DFT results

| compound | space group | system | functional | result |
|---|---|---|---|---|
| cubic AlC₁₈Lu₁₀Mn₁₂ | I4̄3m, No. 217 | double counting: fixed, kelvin: 600 | PBEsol+DMFT at 600 K with a fixed double counting | magnetic ions' share of the states at the poorer edge of the gap by DMFT, taken as 0 if there is no gap or a wide band sets it 0.0 %; mean lasting moment of the Mn atoms by DMFT 0.4 μB |
| Ba2TiMoO6 | P4/mmm | double counting: following, kelvin: 600 | PBEsol+DMFT at 600 K | magnetic ions' share of the states at the poorer edge of the gap by DMFT, taken as 0 if there is no gap or a wide band sets it 0.0 % |
| cubic SrVO3 | Pm-3m | double counting: following, kelvin: 600 | PBEsol+DMFT at 600 K | magnetic ions' share of the states at the poorer edge of the gap by DMFT, taken as 0 if there is no gap or a wide band sets it 0.0 % |
| tetragonal CuHgO₂ | I4₁/a, No. 88 | double counting: following, kelvin: 600 | PBEsol+DMFT at 600 K | magnetic ions' share of the states at the poorer edge of the gap by DMFT, taken as 0 if there is no gap or a wide band sets it 0.0 % |
| Ac2NiO4 | I4/mmm | double counting: following, kelvin: 600 | PBEsol+DMFT at 600 K | magnetic ions' share of the states at the poorer edge of the gap by DMFT, taken as 0 if there is no gap or a wide band sets it 0.0 % |
| orthorhombic FePPd | Pnma, No. 62 | double counting: fixed, kelvin: 600 | PBEsol+DMFT at 600 K with a fixed double counting | magnetic ions' share of the states at the poorer edge of the gap by DMFT, taken as 0 if there is no gap or a wide band sets it 0.0 % |
| ThCr2Si2-type As₂BaNi₂ | - | - | PBEsol+DMFT at 600 K with a fixed double counting | magnetic ions' share of the states at the poorer edge of the gap by DMFT, taken as 0 if there is no gap or a wide band sets it 0.0 % |
| cubic Be₅Co | F4̄3m, No. 216 | double counting: fixed, kelvin: 600 | PBEsol+DMFT at 600 K with a fixed double counting | magnetic ions' share of the states at the poorer edge of the gap by DMFT, taken as 0 if there is no gap or a wide band sets it 0.0 % |
| hexagonal CoNiSi | P6₃/mmc, No. 194 | double counting: fixed, kelvin: 600 | PBEsol+DMFT at 600 K with a fixed double counting | magnetic ions' share of the states at the poorer edge of the gap by DMFT, taken as 0 if there is no gap or a wide band sets it 0.0 % |
| Au2TiIn | Fm-3m | double counting: fixed, kelvin: 600 | PBEsol+DMFT at 600 K with a fixed double counting | magnetic ions' share of the states at the poorer edge of the gap by DMFT, taken as 0 if there is no gap or a wide band sets it 0.0 % |
| Cu2ZnO3 | F222 | double counting: following, kelvin: 600 | PBEsol+DMFT at 600 K with no U on the anions | magnetic ions' share of the states at the poorer edge of the gap by DMFT, taken as 0 if there is no gap or a wide band sets it 0.0 % |
| hexagonal Ge₃LaMn | P6₃/mmc, No. 194 | double counting: fixed, kelvin: 600 | PBEsol+DMFT at 600 K with a fixed double counting | magnetic ions' share of the states at the poorer edge of the gap by DMFT, taken as 0 if there is no gap or a wide band sets it 0.0 % |
| SrCoGe2O6 | R-3 | double counting: following, kelvin: 600 | PBEsol+DMFT at 600 K | magnetic ions' share of the states at the poorer edge of the gap by DMFT, taken as 0 if there is no gap or a wide band sets it 1 %; mean lasting moment of the Co atoms by DMFT 2.9 μB |
| monoclinic Na₂O₃Rh | C2/m, No. 12 | double counting: following, kelvin: 600 | PBEsol+DMFT at 600 K | magnetic ions' share of the states at the poorer edge of the gap by DMFT, taken as 0 if there is no gap or a wide band sets it 0.0 % |
| trigonal FeI₄Ti | P3̄m1, No. 164 | double counting: fixed, kelvin: 600 | PBEsol+DMFT at 600 K with a fixed double counting | magnetic ions' share of the states at the poorer edge of the gap by DMFT, taken as 0 if there is no gap or a wide band sets it 15 % |
| monoclinic FeHf₂Si₂ | C2/m, No. 12 | double counting: fixed, kelvin: 600 | PBEsol+DMFT at 600 K with a fixed double counting | magnetic ions' share of the states at the poorer edge of the gap by DMFT, taken as 0 if there is no gap or a wide band sets it 0.0 %; mean lasting moment of the Fe atoms by DMFT 0.3 μB |